Simulation summary

hexagonal Pd₄V₃ in P6/mmm, hexagonal
functional: r2SCAN meta-GGA
net moment: 0.00 μB/formula unit

monoclinic V₅O₁₁ in C2/m, monoclinic
functional: r2SCAN meta-GGA
remark: the magnetic order is undecided
net moment: 3.00 μB/formula unit

orthorhombic MnSbO₃ in Pnma, orthorhombic
functional: r2SCAN+U
net moment: 0.00 μB/formula unit

spinel Cr₂FeS₄
functional: BEEF-vdW
net moment: 2.00 μB/formula unit

hexagonal PbF₂ in P6̄2m, hexagonal
functional: HSE06 hybrid DFT
net moment: 0.00 μB/formula unit

Ni2Te in P4/nmm
functional: r2SCAN+rVV10
net moment: 0.00 μB/formula unit

Sr3IrO6 in Fddd
functional: r2SCAN+rVV10
net moment: 0.00 μB/formula unit

MnWO4 in P2/c
functional: HSEsol
remark: other calculations of this phase find no net moment
net moment: 5.00 μB/formula unit

hexagonal Rh₃Mn₄Nb in P6̄m2, hexagonal
functional: r2SCAN meta-GGA
net moment: 6.90 μB/formula unit

C15 Ru₂La in Fd3̄m, cubic
functional: r2SCAN meta-GGA
remark: the magnetic order is undecided
net moment: 0.32 μB/formula unit

tetragonal GaLiS₂ in I4̄2d, tetragonal
functional: r2SCAN+rVV10
net moment: 0.00 μB/formula unit

trigonal Co₂BaCl₆ in P3̄1m, trigonal
functional: WC
remark: another spin order may be lower
net moment: 6.00 μB/formula unit